First-principles data

According to DFT-r2SCAN, GaCuV (I4mm) has a ΔH_f of -0.14 eV/atom.
At the BEEF-vdW level, PdPtZn2 (I4/mmm) shows a volume per atom of 14.8 Å³/atom.
According to DFT-r2SCAN, Pd2PuGeSi (I4mm) has a Drude plasma energy ħΩ_p of 3.03 eV, a Fermi velocity v_F (rms) of 2.76 ×10⁵ m/s, an interconnect figure of merit ρλ of 16.3 ×10⁻¹⁶ Ω m², a min. plasma freq. of 2.85 eV, a max. plasma freq. of 3.12 eV and a figure of merit ρλ along the optimal transport axis of 16.2 ×10⁻¹⁶ Ω m².
At the DFT-HSE06 level, MoKCs2Cl6 (Fm-3m) shows a largest absolute integrated magnetization in any Mo atomic sphere of 2.10 Bohr magnetons.
According to DFT-r2SCAN, CuY4O7 (C2/m) has an effective mass of electrons along the crystallographic b axis of 0.89 m0.
At the DFT-PBEsol level, Ta3N2S (P63/mmc) shows a lowest zone-center optical phonon frequency (negative if imaginary) of 51.41 cm-1.
According to r2SCAN+rVV10 with HSE06 band edges, a Hf3Ge2(100)/PrOI(001) Schottky contact (remark: this method failed a lab check: a barrier's change between two metals on one substrate; 4f levels left out) has an n-type SBH of 0.75 eV and a p-type SBH of 3.57 eV.
According to DFT-r2SCAN, Ga2NiCa (Cmcm) has an unscreened Drude plasma frequency ħω_p of 5.03 eV, a smallest principal value of unscreened ħω_p of 3.86 eV, a ħω of the lowest plasmon of 13.66 eV, a plasmonic quality factor −ε_1/ε_2 at 633 nm of 0.37, an α_s (opaque sample) of 40 % and a daylight transmittance of a 10 nm film of 37 %.
According to DFT-HSE06, Gd2AsO5 (P-1) has a computed minimum direct energy gap of 4.18 eV.
At the DFT-r2SCAN level, the (001) face of Mn4N3 (P4/mmm) (slab: large) shows a r2SCAN-calculated hydrogen adsorption energy ΔE_H of -0.31 eV, a r2SCAN-calculated nitrogen adsorption energy ΔE_N of 1.32 eV and an E_ads(H) − E_ads(N) (r2SCAN) of -1.63 eV.
At the DFT-r2SCAN level, CuEuP (P63/mmc) shows a Eu magnetic moment of 6.79 Bohr magnetons and a P magnetic moment of -0.06 Bohr magnetons.
According to GFN1-xTB (tight binding), In4NP2As (P3m1) has a VRH shear modulus G of 14.83 GPa, a VRH Young's modulus of 41.11 GPa, a stiffness matrix element C11 of 88.39 GPa, a stiffness matrix element C12 of 46.76 GPa, a stiffness matrix element C13 of 40.88 GPa and a stiffness matrix element C33 of 109.0 GPa.